DFT results

We ran r²SCAN on BaLaZn10 [Pmmm] and found that its nearest-neighbour Zn–Zn distance is 2.63 Å, its NN La–Zn separation is 3.16 Å and its NN Ba–Zn separation is 3.22 Å.
When Li6GeSbSe2 [I4/mmm] is calculated with r2SCAN, for the best-conducting or the mean polarisation (remark: above a zero of ε1 at 2.98 eV that is too damped to count), the lowest plasmon energy for the electric field along the most conductive direction or averaged over directions is 14.42 eV.
When Ag2AuSn4 [C2/m] is calculated with r²SCAN, the electronic density of states near the Fermi level (within about 0.4 eV) is 0.383 states/eV per atom.
When Hf3Co4Zn [R-3m] is calculated with GGA-PBEsol, the incompressibility is 173 GPa.
We ran r²SCAN on Hf6PdSb2 [P-62m] and found that its calculated band gap E_g is 0.00 eV.
When Al on Zr's site next to Ta on Hf's site in HfZrO4 [Pc] (an ordered alloy) is calculated with HSE (remark: the host may rearrange around Al_Zr–Ta_Hf(+2); shallow levels aren't counted), the max. stable charge state is 2 e.
We ran r²SCAN on Nb2VGa2 [P4/mbm] and found that its total magnetic moment per atom is 0.06 Bohr magnetons per atom.
We ran r²SCAN on La2Rh2Cu [Immm] and found that its elastic stiffness constant C11 is 132 GPa, its elastic stiffness constant C12 is 79.4 GPa, its elastic stiffness constant C13 is 76.8 GPa, its elastic stiffness constant C22 is 135 GPa, its elastic stiffness constant C23 is 56.3 GPa and its elastic stiffness constant C33 is 155 GPa.